Sn2CsCl5 in #140; PBE; volume of the unit cell: 1054 Å³; number of atoms in the cell: 32
Co7Mn in #187; PBEsol (remark: doubtful); unit cell volume (Z = 1): 82.49 Å³; volume per atom: 10.31 Å³
Sn4CuPdNi2 in #164; MACE-MPA-0 (machine-learned potential); volume of the unit cell (8 atoms): 150.3 Å³
alpha-quartz SiO2 in P3121; non-SCC DFTB (tight binding); unit cell volume: 110.7 Å³; number of atoms in the cell: 9